Compound, Space group, Functional, Remark, Result
tetragonal Mg3Pd4Zn, "I4/mmm, no. 139", r2SCAN meta-GGA, elastically unstable, elastic tensor component C11 198 GPa; elastic tensor component C12 51.2 GPa; elastic tensor component C13 94.9 GPa; elastic tensor component C33 163 GPa; elastic tensor component C44 61.6 GPa; elastic tensor component C66 -5.9 GPa
orthorhombic YSc3Se4, "Cmmm, no. 65", r2SCAN meta-GGA, -, elastic tensor component C44 24.0 GPa; elastic tensor component C55 90.8 GPa; elastic tensor component C66 23.6 GPa
Fe8O9, P-1, r2SCAN+U, -, elastic tensor component C24 3.2 GPa; elastic tensor component C25 2.0 GPa; elastic tensor component C26 -1.8 GPa; elastic tensor component C34 -5.0 GPa; elastic tensor component C35 2.2 GPa; elastic tensor component C36 0.0 GPa
orthorhombic TiPtSi, "Pnma, no. 62", r2SCAN meta-GGA, -, elastic tensor component C11 306 GPa; elastic tensor component C12 147 GPa; elastic tensor component C13 129 GPa; elastic tensor component C22 307 GPa; elastic tensor component C23 150 GPa; elastic tensor component C33 381 GPa